Computed values

## NiCoRh4Zr2 (No. 65)
GGA-PBEsol results
cell volume V: 226.2 Å³
number of atoms in the cell: 16